Bi₂Se₂S (space group R3m), positive charge carriers (holes) / HSE06 + spin-orbit coupling / highest power factor over relaxation time (300 K): 17 ×10¹⁰ W/(m K² s) / highest power factor over relaxation time (600 K): 42 ×10¹⁰ W/(m K² s) / highest power factor over relaxation time (900 K): 75 ×10¹⁰ W/(m K² s)
KLiAl2I8 (space group P-3) / r2SCAN+rVV10 / mean Bader charge (K): 0.90 e / mean Bader charge (Li): 0.91 e / mean Bader charge (Al): 2.19 e / mean Bader charge (I): -0.77 e
Fd-3m Ge(100) on F-43m BN(100) / r2SCAN+rVV10 / shortest distance across: 1.85 Å
CdNi₂Pr₂(110) surface (space group P4/mbm), top layer Ni, then Pr₂Ni₂ / r2SCAN / work function: 3.75 eV